Simulation summary

| formula | symmetry | functional | result |
|---|---|---|---|
| triclinic Sn2TiCsCl8 | #2 | HSE06 | theoretical minimum vertical gap between the valence and conduction bands 2.92 eV; theoretical band gap with SOC 2.87 eV |
| AlNiAg2F7 weberite | - | HSE06 | theoretical minimum vertical gap between the valence and conduction bands 3.97 eV |